Calculated properties

* Co2MgS4 (#227), (210) surface plane, spin-paired calculation: r²SCAN (remark: may be polar) surface energy 1.1 J/m2
* alpha-quartz-type GaAsO4 (P3121), Ga on As's site: r²SCAN with HSE06 band edges unpaired electrons (charge +3) 1, unpaired electrons (charge +2) 0.00, unpaired electrons (charge +1) 1, unpaired electrons (charge 0) 0.00, unpaired electrons (charge -1) 1, unpaired electrons (charge -2) 0.00